DFT results

Q: What does PBEsol give for HgMg$_{2}$ZnS$_{2}$Se$_{2}$ (space group Amm2)?
A: The cell volume V is 384.5 Å³ and the number of formula units Z is 2.

Task: estimate the PBEsol result for B20 nickel monosilicide.
Answer: cell volume V (Z = 4) 89.27 Å³

Q: What does r2SCAN give for LiAlS$_{2}$ (lithium aluminum disulfide) (space group Pna2$_{1}$)?
A: The cell volume V (16 atoms) is 317.4 Å³ and the volume per atom is 19.84 Å³.

Task: estimate the r2SCAN result for BAl$_{4}$Sb$_{5}$ (space group Cm).
Answer: cell volume V (Z = 2) 539.9 Å³

Task: estimate the r2SCAN result for PtSb$_{2}$ (platinum diantimonide) (space group Fm$\bar{3}$m).
Answer: cell volume V 287.2 Å³ and number of atoms in the cell 12

Task: estimate the SevenNet-l3i5 (machine-learned potential) result for SnGeSiO$_{6}$ (space group P312).
Answer: cell volume V 89.69 Å³ and number of atoms in the cell 9

Task: estimate the r2SCAN result for Mg2IrZnO6 (space group R3).
Answer: cell volume V (hexagonal axes) 313.5 Å³ and number of formula units Z 3

Q: What does PET-OMat-S (machine-learned potential) give for Sc2ZnSnO6 (space group P-6m2)?
A: The cell volume V is 124.6 Å³ and the number of atoms in the cell is 10.

Task: estimate the HSE06+D3 result for CuCd$_{2}$GaTe$_{4}$ (space group I$\bar{4}$2m).
Answer: cell volume V 475.5 Å³, number of atoms in the cell 16 and volume per atom 29.72 Å³

Task: estimate the optB86b-vdW result for NaInO$_{2}$ (sodium indate) (space group R3m).
Answer: cell volume V (hexagonal axes, 12 atoms) 154.4 Å³ and volume per atom 12.87 Å³

Task: estimate the PET-OMAD-S (machine-learned potential) result for SbNbSe$_{4}$ (space group Cmmm).
Answer: cell volume V 314.7 Å³, number of atoms in the cell 12 and volume per atom 26.23 Å³

Q: What does PET-OMat-S (machine-learned potential) give for Pt$_{2}$Ni$_{2}$SiGe$_{3}$ (space group I4mm)?
A: The cell volume V is 233.1 Å³ and the number of formula units Z is 2.

Q: What does PW91 give for AlN (aluminium nitride) (space group F$\bar{4}$3m)?
A: The cell volume V (Z = 4) is 85.41 Å³ and the volume per atom is 10.68 Å³.

Task: estimate the PBEsol result for In2CO (space group P3m1).
Answer: cell volume V (Z = 1) 65.03 Å³ and volume per atom 16.26 Å³

Q: What does r2SCAN give for Ca7AgNb8F48 (space group P-1)?
A: The cell volume V (64 atoms) is 1204 Å³.

Q: What does PBE give for La$_{3}$V$_{3}$Tl$_{2}$C$_{2}$ (space group P$\bar{4}$m2)?
A: The cell volume V is 213.4 Å³ and the number of atoms in the cell is 10.

Task: estimate the PBEsol result for BaWNiAs2 (space group I-4m2).
Answer: cell volume V (Z = 2) 208.1 Å³ and volume per atom 20.81 Å³

Q: What does optB88-vdW give for Hf$_{3}$SSe$_{5}$ (space group R3)?
A: The cell volume V (hexagonal axes) is 680.8 Å³, the number of formula units Z is 3 and the volume per atom is 25.22 Å³.

Task: estimate the r2SCAN result for BaRhGe$_{3}$ (space group I4mm).
Answer: cell volume V 212.1 Å³ and number of formula units Z 2

Task: estimate the rev-vdW-DF2 result for ZrTe$_{3}$ (zirconium tritelluride) (space group P2$_{1}$/m).
Answer: cell volume V (8 atoms) 232.6 Å³

Task: estimate the r2SCAN result for Li$_{3}$GaTe$_{4}$ (space group I$\bar{4}$2m) (remark: doubtful: two programs disagree under PBEsol).
Answer: cell volume V (Z = 2) 468.3 Å³ and volume per atom 29.27 Å³

Q: What does LDA+U give for WO$_{2}$ (tungsten(IV) oxide) (space group Fm$\bar{3}$m)?
A: The cell volume V is 113.4 Å³ and the number of atoms in the cell is 12.

Q: What does r2SCAN give for Ba$_{2}$SnTe$_{3}$ (space group C2/c)?
A: The cell volume V is 986.5 Å³ and the number of atoms in the cell is 24.

Q: What does LAK give for Pd$_{2}$AuZn$_{3}$ (space group P4/mmm)?
A: The cell volume V is 93.59 Å³ and the number of formula units Z is 1.